Formula	Space group	System	Theory	WGP ER (λ = 365 nm) [dB]	Wire-grid polarizer transmittance at 365 nm [%]
black phosphorus	-	-	Meep, on r2SCAN+rVV10	24.5	64
IrV$_{7}$O$_{16}$	#65	-	Meep, on r2SCAN+U	18.9	71
AgZn$_{3}$V$_{4}$O$_{12}$	#148	gap: own, wavelength: 365, period: 100, width: 30, height: 150	Meep, on r2SCAN+U	15.7	70
NpNi4Pt	F-43m	-	Meep, on r2SCAN	27.4	66
W4Re3CN2	P3m1	-	Meep, on r2SCAN	56.8	56
MgRhP	P63/mmc	-	Meep, on r2SCAN+rVV10	20.1	64
LiBaAs	#129	-	Meep, on r2SCAN with the gap of HSE06	20.9	69
Laves phase U$_{2}$Fe$_{3}$Ge	-	-	Meep, on r2SCAN	36.1	65